According to r2SCAN, La3Ag3Au [Imm2] has a 5d-projected electron count per Au site in the occupied bands of 9.6 and a centroid of the occupied Au 5d PDOS (E_F = 0) of -4.89 eV.

At the HSE06 with spin–orbit coupling level, free holes in monoclinic scandium carbodiimide [#12] shows an absolute Seebeck coefficient S(T = 900 K) at doping level N = 1e+18 cm⁻³ of 717 uV/K, an absolute Seebeck coefficient S(T = 900 K) at doping level N = 1e+19 cm⁻³ of 519 uV/K, an absolute Seebeck coefficient S(T = 900 K) at doping level N = 1e+20 cm⁻³ of 322 uV/K and an absolute Seebeck coefficient S(T = 900 K) at doping level N = 1e+21 cm⁻³ of 141 uV/K.

According to r2SCAN, trigonal FeNi₂Pd₆ [#147] has a 3d-projected electron count per Fe site in the occupied bands of 6.4, a centroid of the occupied Fe 3d PDOS (E_F = 0) of -3.69 eV, a 3d-projected electron count per Ni site in the occupied bands of 8.7, a centroid of the occupied Ni 3d PDOS (E_F = 0) of -2.31 eV, a 4d-projected electron count per Pd site in the occupied bands of 9.3 and a centroid of the occupied Pd 4d PDOS (E_F = 0) of -2.90 eV.

At the rigid-ion Morse (force field) level, orthorhombic MnO₃Sr₂ [#71] (-1% uniaxial deformation along [010]) (remark: doubtful: it relaxed to a cell whose proportions differ from the given one's by over 8%; without LO-TO splitting) shows a highest phonon wavenumber at q = 0 (without LO–TO splitting) of 600 cm⁻¹.